Simulation summary

formula & space group & case & method & remark & result \\
\hline
V2Mn3Ge (vanadium manganese germanide) & P63/mmc, #194 & - & r2SCAN & - & modulus of rigidity (G) 62 GPa; elastic modulus 142 GPa \\
La4SnP2 (lanthanum tin phosphide) & Cmcm, #63 & - & r²SCAN+rVV10 & - & elastic stiffness C11 98.0 GPa; elastic stiffness C12 50.9 GPa; elastic stiffness C13 37.9 GPa; elastic stiffness C22 79.7 GPa; elastic stiffness C23 46.3 GPa; elastic stiffness C33 88.7 GPa \\
MgLa2ZrO6 (magnesium lanthanum zirconium oxide) & C2/m, #12 & - & MS1 & doubtful & effective mass of electrons 2.10 m0 \\
ZnTl2SnP4 (zinc thallium tin phosphide) & I-42m, #121 & - & SOGGA11 & - & highest Γ-point phonon frequency of the simulation cell 317.8 1/cm \\
Rb2NiF6 (rubidium nickel fluoride) & Fm-3m, #225 & - & HSE06 & - & calculated energy gap 4.67 eV \\
CIPS (CuInP2S6) & Cc, #9 & p-type conduction & r²SCAN with spin–orbit coupling & - & thermopower at 600 K for a doping level of 1e+18 cm⁻³ 730 μV K⁻¹; thermopower at 600 K for a doping level of 1e+19 cm⁻³ 532 μV K⁻¹; thermopower at 600 K for a doping level of 1e+20 cm⁻³ 336 μV K⁻¹; thermopower at 600 K for a doping level of 1e+21 cm⁻³ 154 μV K⁻¹ \\
Sr2GaSbO6 & I4/m, #87 & vacancy on the strontium sublattice & r²SCAN with HSE06 band edges & - & (2-/-) CTL above the VBM 1.03 eV; (2-/-) CTL below the CBM 2.20 eV \\
intermetallic MgIrCuZn & Pmmm, #47 & - & r2SCAN & metallic, and in good metals electrons carry most of the heat & K/G 2.22; speed of sound (longitudinal) 4.78 km s⁻¹; shear sound velocity 2.53 km s⁻¹; average sound velocity 2.83 km s⁻¹; Debye temperature (Θ_D) 352 K; lower limit of lattice thermal conductivity 0.95 W/m·K \\
2H-AuAlO2 & - & - & r2SCAN & - & K_0 195 GPa \\
SnS0.5Se0.5 & Pnma & random alloy & HSE06 & - & energy gap to the conduction band edge at the Γ point 1.37 eV; energy gap E_g from the VBM to the CB valley at k ≈ (0, 0.49, 0.12) 1.43 eV \\
HfFePd6 & P4/mmm & -0.8% biaxial strain in the (001) plane & HSE12s & - & net spin moment 0.57 μB/atom \\
intermetallic La4RhGa12 & Im-3m, #229 & - & r2SCAN & - & abs. cross section per particle volume (small sphere in water, 400–700 nm) 13 μm²/μm³; abs. cross section per particle volume (small sphere in water, 700–1350 nm) 3.8 μm²/μm³ \\
BeO (beryllium oxide) & P63/m, #176 & - & r2SCAN & - & modulus of the oxygen nuclear quadrupole coupling e²Qq/h 1.02 MHz; maximum oxygen nuclear quadrupole resonance (NQR) frequency 0.295 MHz \\
intermetallic Zr2Ti3Ru & R-3m, #166 & - & r2SCAN & metallic, and in good metals electrons carry most of the heat & K/G 2.75; speed of sound (longitudinal) 5.54 km s⁻¹; shear sound velocity 2.74 km s⁻¹; average sound velocity 3.08 km s⁻¹; Debye temperature (Θ_D) 349 K; lower limit of lattice thermal conductivity 0.89 W/m·K \\
super-Cmcm InSb & - & - & Eliashberg theory (on r²SCAN's linear response, with PBEsol's spin-orbit correction) & - & intrinsic coherence length ξ_0 (r²SCAN, SOC-corrected where applicable) 180 nm; product λ⟨ω²⟩ of EPC constant and mean square phonon frequency in r2SCAN, with any SOC correction 75 meV²; logarithmic average phonon frequency ω_log in r2SCAN, including any spin-orbit correction 6.9 meV \\
La2Ir4AlGe3 (lanthanum iridium aluminum germanide) & P-4m2, #115 & - & r2SCAN & - & elastic stiffness C11 204 GPa; elastic stiffness C12 146 GPa; elastic stiffness C13 124 GPa; elastic stiffness C33 227 GPa; elastic stiffness C44 62.9 GPa; elastic stiffness C66 41.6 GPa \\
Sr2CaRuO6 (strontium calcium ruthenium oxide) & I4/m, #87 & biaxial ε_∥ = -0.8%, (001) plane & LDA & - & density of electronic states g(E) within roughly 0.2 eV on either side of the Fermi level 0.485 states/eV per atom; spin polarization around the Fermi energy 50.78 %; maximum atom-resolved spin moment 0.868 Bohr magnetons; E_strain 1.076 meV per atom; half-trace of the in-plane stress tensor (compression negative) -1.859 GPa \\
Ga2PN & P4/mmm, #123 & - & PET-OMAD-S (machine-learned potential) & - & softest optical mode frequency at q = 0 (negative if unstable) -239.6 1/cm \\
Pd5AuAl3 & P63/mcm & - & r2SCAN & - & ε_1 at 633 nm -9.2; ε_2 at 633 nm 10 \\
BeBr2 & Ibam & at 300 K & r²SCAN+rVV10 & - & frequency below which phonons contribute 50% of κ_L in 100 nm grains 89 1/cm; frequency below which phonons contribute 90% of κ_L in 100 nm grains 393 1/cm \\
intermetallic HoCuPb & P63mc, #186 & - & HSE06 & - & density of electronic states g(E) within roughly 0.2 eV on either side of the Fermi level 1.499 states/eV per atom; spin polarization around the Fermi energy -79.90 %; maximum atom-resolved spin moment 3.498 Bohr magnetons \\
6H-A Ba3NiSb2O9 & - & 300 K & r²SCAN+U & - & 50% thermal conductivity accumulation frequency 60 1/cm; 90% thermal conductivity accumulation frequency 279 1/cm \\
Pb2STe & R3m, #160 & biaxial ε_∥ = -0.5%, (0001) plane & r2SCAN & - & hole conductivity effective mass (directional harmonic mean) 0.157 m0; E_strain 0.366 meV per atom; half-trace of the in-plane stress tensor (compression negative) -0.366 GPa \\
ZnSb2O6(100) on a BP(110) substrate & - & - & r²SCAN+rVV10 with HSE06 band edges & - & valence-band offset (ZnSb2O6 minus BP) -2.54 eV; conduction-band offset (ZnSb2O6 minus BP) -1.68 eV \\
intermetallic V8Rh & I4/mmm, #139 & uniaxial [001] strain of +2.4% & r2SCAN & - & mean strain normal to the load axis -0.757 % \\
alpha-CsReO4 & I41/amd & (001) surface, 11.0 Å film & r2SCAN & - & surface electron affinity 3.20 eV \\
intermetallic LaScZn2Ga2 & P-3m1, #164 & - & r2SCAN & - & average Bader charge of La 1.39 e; average Bader charge of Sc 1.49 e; average Bader charge of Zn -0.53 e; average Bader charge of Ga -0.91 e \\
NaSb3O4Br2 & Amm2, #38 & - & r²SCAN+rVV10 & - & ΔE_f -1.43 eV/atom \\
intermetallic Ca2Au2In & P4/mbm, #127 & - & r2SCAN & - & EFG tensor eigenvalue V_zz for Ca 1.64 ×10²¹ V/m²; electric field gradient asymmetry η at the calcium nucleus 0.19; modulus of the calcium nuclear quadrupole coupling e²Qq/h 1.62 MHz; maximum calcium nuclear quadrupole resonance (NQR) frequency 0.346 MHz; EFG tensor eigenvalue V_zz for In 8.30 ×10²¹ V/m²; electric field gradient asymmetry η at the indium nucleus 0.00 \\
Y2IrPdC (yttrium iridium palladium carbide) & P4/mmm, #123 & - & r2SCAN & - & average Bader charge of Y 1.79 e; average Bader charge of Ir -0.75 e; average Bader charge of Pd -1.38 e; average Bader charge of C -1.44 e \\
intermetallic Hf6PtBi2 & P-62m, #189 & - & r2SCAN & - & electric field gradient asymmetry η at the bismuth nucleus 0.00 \\
intermetallic SrIn & Fdd2, #43 & p-type conduction & r²SCAN with spin–orbit coupling & The undoped crystal's own electrons and holes change the coefficient by 10 μV/K or more up to 10²⁰ per cm³ at 300 K, up to 10²¹ at 600 K and up to 10²¹ at 900 K, and the second set's often at heavier doping and lower temperature too. Those values, of which some even have their sign reversed, hang on the overlap, and on giving electrons and holes the same relaxation time. r2SCAN can close a real gap. HSE06 gives these bands no gap & thermopower at 900 K for a doping level of 1e+18 cm⁻³ -70 μV K⁻¹; thermopower at 900 K for a doping level of 1e+19 cm⁻³ -70 μV K⁻¹; thermopower at 900 K for a doping level of 1e+20 cm⁻³ -61 μV K⁻¹; thermopower at 900 K for a doping level of 1e+21 cm⁻³ 35 μV K⁻¹ \\